Simulation summary

r²SCAN+rVV10 gives BaH2BO3(OH) (P21) a total magnetic moment of 0.00 μB per formula unit. HSE06 predicts that neodymium tantalum oxide (NdTaO<sub>4</sub>) (P2<sub>1</sub>/c) (remark: 4f moments left out) has a total magnetic moment of 0.00 μB per formula unit. HSE06 gives InPO<sub>4</sub> (Pnma) a total magnetic moment of 0.00 μB per formula unit. LDA gives intermetallic GdAg<sub>2</sub> (I4/mmm) (remark: in its own antiferromagnetic order) a total magnetic moment of 0.00 μB per formula unit. r²SCAN predicts that KTa2Nb2O6 (P4/mmm) has a total magnetic moment of 0.00 μB per formula unit. r²SCAN predicts that TbBi<sub>2</sub>O<sub>4</sub>Cl (P4/mmm) (remark: 4f moments left out) has a total magnetic moment of 0.00 μB per formula unit. r²SCAN+rVV10 predicts that Ba2ScInTeSe4 (Cmc21) has a total magnetic moment of 0.00 μB per formula unit. r²SCAN+U gives V(OH)F (P2<sub>1</sub>2<sub>1</sub>2<sub>1</sub>) a total magnetic moment of 0.00 μB per formula unit. r²SCAN gives lutetium iron aluminum oxide (Lu<sub>2</sub>FeAlO<sub>6</sub>) (P2<sub>1</sub>/c) a total magnetic moment of 0.00 μB per formula unit. rVV10 predicts that C<sub>14</sub>H<sub>20</sub>CuF<sub>12</sub>N<sub>2</sub>O<sub>2</sub> (P2/c) (remark: another spin order may be lower) has a total magnetic moment of 1.00 μB per formula unit. MS2 predicts that intermetallic Zr<sub>2</sub>Ga (I4/mcm) has a total magnetic moment of 0.00 μB per formula unit. r²SCAN predicts that titanium tungsten phosphide (TiWP<sub>2</sub>) (Imm2) has a total magnetic moment of 0.00 μB per formula unit. r²SCAN predicts that intermetallic NiPt<sub>6</sub>Ga (P4/mmm) has a total magnetic moment of 0.00 μB per formula unit. LDA gives inverse Heusler Mn2CoGe (F-43m) a total magnetic moment of 2.99 μB per formula unit. r²SCAN gives manganese aluminum silicide (Mn<sub>18</sub>Al<sub>19</sub>Si<sub>17</sub>) (P4mm) a total magnetic moment of 0.00 μB per formula unit. r²SCAN gives intermetallic GdCoAl<sub>5</sub> (P4/mmm) (remark: other calculations of this phase find no net moment) a total magnetic moment of 7.05 μB per formula unit.